Na3CrH6 in R-3, rhombohedral / r²SCAN shifted to the HSE06 gap / direct absorption edge (α = 1 μm⁻¹): 5.35 eV / theoretical absorption onset energy minus bandgap: 0.65 eV / direct absorption edge (α = 10 μm⁻¹): 5.96 eV / α at 589 nm (direct transitions only): 0.00 per μm / theoretical maximum power conversion efficiency of a 0.5 μm thick solar cell from direct absorption: 0.0 %
Ra2MnCl6 in P21/c, monoclinic / r²SCAN+U+rVV10 shifted to the HSE06 gap / direct absorption edge (α = 1 μm⁻¹): 6.09 eV / theoretical absorption onset energy minus bandgap: 0.80 eV / direct absorption edge (α = 10 μm⁻¹): 6.70 eV / α at 589 nm (direct transitions only): 0.00 per μm / theoretical maximum power conversion efficiency of a 0.5 μm thick solar cell from direct absorption: 0.0 %
CdSb2O4 in C2/m, monoclinic / r²SCAN+rVV10 shifted to the HSE06 gap / direct absorption edge (α = 1 μm⁻¹): 3.78 eV / theoretical absorption onset energy minus bandgap: 0.41 eV / direct absorption edge (α = 10 μm⁻¹): 4.13 eV / α at 589 nm (direct transitions only): 0.00 per μm / theoretical maximum power conversion efficiency of a 0.5 μm thick solar cell from direct absorption: 0.5 %
Rb3Co(CN)6 (rubidium hexacyanocobaltate(III)) in P21/c, monoclinic / r²SCAN shifted to the HSE06 gap / direct absorption edge (α = 1 μm⁻¹): 6.96 eV / theoretical absorption onset energy minus bandgap: 0.09 eV / direct absorption edge (α = 10 μm⁻¹): 7.79 eV / α at 589 nm (direct transitions only): 0.00 per μm / theoretical maximum power conversion efficiency of a 0.5 μm thick solar cell from direct absorption: 0.0 %